Computed values

1. monoclinic ordered In₀.₅Ga₀.₅S [Cm], ultrathin sheet, 2 layers: HSE03 (remark: doubtful) CBM depth below vacuum 3.3 eV
2. monoclinic As₃SbSi₂Zn₂(11-1) slab [C2], ZnAs termination above SiAs, from the bulk band edges: HSE06 CBM depth below vacuum 3.8 eV
3. tetragonal IrNiO₄(110) slab [I4₁md], 8.8 Å film: HSE06 (remark: doubtful) CBM depth below vacuum 6.9 eV
4. CdO [Pm-3n], (001) surface, 11.4 Å film: N12 CBM depth below vacuum 5.0 eV
5. monoclinic As₂S₂Se(101) slab [P2₁/c], AsSeS termination above As₂S₂, from the bulk band edges: HSE06 CBM depth below vacuum 4.4 eV
6. trigonal AlF₉Sc₂(10-10) slab [P-3m1], half a layer of F termination above F, from the bulk band edges: HSE06 CBM depth below vacuum 2.9 eV
7. orthorhombic ordered Mg₀.₄Zn₀.₆S(100) slab [Imm2], 5.8 Å film: HSE06 CBM depth below vacuum 2.9 eV
8. monoclinic K₂Be(SeO₄)₂·2H₂O(100) slab [P2₁/c], O termination above O and H, from the bulk band edges: r2SCAN CBM depth below vacuum 2.8 eV
9. hexagonal BiFS(11-20) slab [P6₃mc], 6.0 Å film: HISS CBM depth below vacuum 3.1 eV
10. orthorhombic O₁₃P₄Y₂(110) slab [C222₁], O (out of YPO₂) termination above O, YPO (out of YPO₂) and O, from the bulk band edges: r2SCAN CBM depth below vacuum 2.1 eV
11. M'-LuTaO4 [P2/c], (11-1) surface, ending in O over O, O and TaO, from the bulk band edges: HSE06 CBM depth below vacuum 2.7 eV
12. MgZnSe2 [R3m], (10-14) surface, ending in half a plane of MgZn over 2 Se, from the bulk band edges: r2SCAN+rVV10 CBM depth below vacuum 3.8 eV
13. cubic ordered Mg₀.₇₅Hg₀.₂₅Se(100) slab [P-43m], Mg (out of MgHg) termination above 2 Se, from the bulk band edges: HSE06 CBM depth below vacuum 3.8 eV
14. SrCaMo2O8 [I-4m2], (100) surface, ending in 2 O over SrCaMo2O4, from the bulk band edges: r2SCAN CBM depth below vacuum 3.8 eV
15. PbTiO3 [P2/c], (010) surface, ending in Pb over 2 O and Ti, from the bulk band edges: r2SCAN CBM depth below vacuum 2.1 eV
16. BaPdO3 [C2/m], (100) surface, 14.6 Å film: HSE06 CBM depth below vacuum 1.7 eV
17. C8H11NO7 [P-1], (10-1) surface, ending in H2O over H2C2O, from the bulk band edges: HSE06 CBM depth below vacuum 3.2 eV
18. orthorhombic Ca₄MgS₅(105) slab [Immm], Ca₄MgS₅ termination above Ca₄MgS₅, from the bulk band edges: HSE06 CBM depth below vacuum 1.9 eV
19. trigonal Cd₂HgS₃(11-20) slab [P3m1], 4.1 Å film: PBEsol CBM depth below vacuum 4.0 eV
20. pyrochlore gadolinium ruthenate(110) slab, half a layer of O termination above half a layer of GdRu, half a layer of O and GdRuO₃, from the bulk band edges: r2SCAN CBM depth below vacuum 4.1 eV
21. langasite-type Ga₅HfLa₃O₁₄(10-10) slab, O termination above GaO, from the bulk band edges: r2SCAN CBM depth below vacuum 2.4 eV
22. ZnScRhO4 [Imma], (011) surface, ending in half a plane of Sc over Zn, from the bulk band edges: r2SCAN CBM depth below vacuum 2.1 eV
23. tetragonal Al₄CN₂O(110) slab [I-42m], Al₂N₂ termination above Al₂CO, from the bulk band edges: r2SCAN CBM depth below vacuum 2.9 eV
24. tetragonal In₂O₆Sr₃(101) slab [I4/mmm], InO termination above O, from the bulk band edges: HSE06 CBM depth below vacuum 2.7 eV